Computed values

GaS (Cmcm)
functional: r2SCAN+D3(BJ)
unit cell volume: 344.2 Å³
number of formula units Z: 8

In2Ba3N4 (No. 15)
functional: r²SCAN
unit cell volume: 725.8 Å³
number of formula units Z: 4

delafossite LuAgO2 (No. 166)
functional: GGA-PBE
unit cell volume (hexagonal axes): 192.7 Å³
number of atoms in the cell: 12

Au3PSSe3 (No. 8)
functional: r²SCAN
unit cell volume: 382.3 Å³
number of formula units Z: 2
volume per atom: 23.89 Å³

Be2TiGe (No. 139)
functional: r²SCAN
unit cell volume: 195.0 Å³
number of formula units Z: 4

AlV5 (No. 65)
functional: r²SCAN
unit cell volume: 162.9 Å³
number of atoms in the cell: 12

TaHfMgDy4LiO12 (No. 2)
functional: r2SCAN+rVV10
unit cell volume: 235.4 Å³
number of formula units Z: 1

Zn2Ag4La (No. 139)
functional: r²SCAN
unit cell volume: 266.5 Å³
number of atoms in the cell: 14
volume per atom: 19.04 Å³

Ge2ZnO3 (No. 11)
functional: rev-vdW-DF2
unit cell volume (Z = 2): 178.4 Å³

B1 rubidium chloride
functional: LDA
unit cell volume (8 atoms): 258.0 Å³

fcc calcium
functional: PBE+D4
unit cell volume (4 atoms): 166.2 Å³

TiS2 (I41/amd)
functional: SevenNet-0 (machine-learned potential)
unit cell volume (Z = 4): 236.7 Å³
volume per atom: 19.73 Å³

Sn2GeC5 (No. 6)
functional: PET-MAD-S 1.6 (machine-learned potential)
unit cell volume (8 atoms): 122.6 Å³

SnNa2GeCl6 (No. 146)
functional: rSCAN
unit cell volume (hexagonal axes, 30 atoms): 899.4 Å³

Ti3Na2Cl8 (No. 166)
functional: r2SCAN+U
unit cell volume (hexagonal axes): 957.1 Å³
number of atoms in the cell: 39

Mo4S2Se5Te (No. 156)
functional: PBE+D3(BJ)
unit cell volume: 234.1 Å³
number of formula units Z: 1

TiZrSr2O6 (No. 124)
functional: GGA-PBEsol
unit cell volume: 255.9 Å³
number of atoms in the cell: 20
volume per atom: 12.79 Å³

Sn4AuRb3 (No. 44)
functional: r2SCAN+rVV10
unit cell volume (Z = 2): 621.6 Å³

In4P3As (No. 6)
functional: WC
unit cell volume: 211.4 Å³
number of formula units Z: 1

In2CsClBr2 (No. 139)
functional: GGA-PBEsol
unit cell volume (Z = 2): 438.3 Å³

K2WO4 (C2/m)
functional: r2SCAN+rVV10
unit cell volume: 497.0 Å³
number of formula units Z: 4
volume per atom: 17.75 Å³

TiZrN2 (No. 123)
functional: LDA
unit cell volume: 41.94 Å³
number of atoms in the cell: 4
volume per atom: 10.48 Å³

lanthanum arsenate (LaAsO4) (No. 180)
functional: r2SCAN0
unit cell volume (18 atoms): 314.5 Å³

IrTaGe (No. 111)
functional: r2SCAN+D3(BJ)
unit cell volume (Z = 4): 216.9 Å³

CdZn2Bi2 (P-3m1)
functional: WC
unit cell volume: 126.2 Å³
number of atoms in the cell: 5
volume per atom: 25.24 Å³

Al7AuSr6O16 (No. 122)
functional: r²SCAN
unit cell volume: 1894 Å³
number of formula units Z: 4

HgSn3S4 (No. 215)
functional: r²SCAN
unit cell volume (Z = 1): 255.9 Å³

Tl5SbS4Cl2 (No. 38)
functional: r2SCAN+rVV10
unit cell volume: 724.1 Å³
number of formula units Z: 2
volume per atom: 30.17 Å³

D022-Al3Mg (No. 139)
functional: r²SCAN
unit cell volume (8 atoms): 138.7 Å³

lithium indium selenide (LiInSe2) (No. 141)
functional: HISS
unit cell volume: 347.5 Å³
number of atoms in the cell: 16

BaSr3Al2Nb2O12 (I4mm)
functional: r²SCAN
unit cell volume (40 atoms): 490.0 Å³

ScZnAgS3 (No. 160)
functional: r²SCAN
unit cell volume (hexagonal axes, Z = 6): 762.1 Å³